DFT results

We ran GGA-PBEsol on YGa6 (P4/nbm) and found that its cell volume V (14 atoms) is 258.1 Å³.

We ran r²SCAN on palladium diselenide (#205) and found that its volume of the conventional unit cell is 242.6 Å³ and its number of formula units Z is 4.

We ran PET-OMAD-S (machine-learned potential) on WTeCrMoO12 (P4) and found that its unit-cell volume is 206.1 Å³ and its number of formula units Z is 1.

We ran r²SCAN on YThBe2Si2 (#164) and found that its unit cell volume is 109.9 Å³ and its number of formula units Z is 1.

When PbIr2O6 (#162) is calculated with r²SCAN, the cell volume is 121.8 Å³ and the number of formula units Z is 1.

When RbLuRuH6 (#216) is calculated with PET-OMAD-S (machine-learned potential), the unit cell volume (Z = 4) is 389.3 Å³.

When MgTiV2N4 (#51) is calculated with r²SCAN, the volume of the unit cell (16 atoms) is 142.4 Å³.

When CdHgTe2 (#156) is calculated with r²SCAN, the conventional cell volume is 141.8 Å³ and the number of formula units Z is 1.

We ran GGA-PBEsol on Rb2CdZnP2 (#187) and found that its conventional cell volume is 165.6 Å³ and its number of formula units Z is 1.

We ran AM05 on cubic lanthanum oxide and found that its cell volume V (Z = 16) is 1441 Å³.

When InGa5P5Sb (#156) is calculated with SevenNet-0 (machine-learned potential), the conventional cell volume (12 atoms) is 276.0 Å³.

When CuP2O6 (C2/c) is calculated with r²SCAN, the unit cell volume is 442.1 Å³ and the number of atoms in the cell is 36.

We ran MACE-MPA-0 (machine-learned potential) on RhAl2 (P4/mmm) and found that its conventional cell volume is 50.55 Å³ and its number of formula units Z is 1.

We ran PET-MAD-S 1.6 (machine-learned potential) on Ba2Au6MgTl5 (#6) and found that its volume of the unit cell is 364.6 Å³ and its number of atoms in the cell is 14.

We ran rigid-ion Morse (force field) on tetragonal SrTiO3 (I4/mcm) (remark: doubtful) and found that its volume of the conventional unit cell (Z = 4) is 241.4 Å³.

When Mn6AlGe (#187) is calculated with r²SCAN (remark: not the ground state), the unit cell volume is 113.1 Å³, the number of formula units Z is 1 and the volume per atom is 14.14 Å³.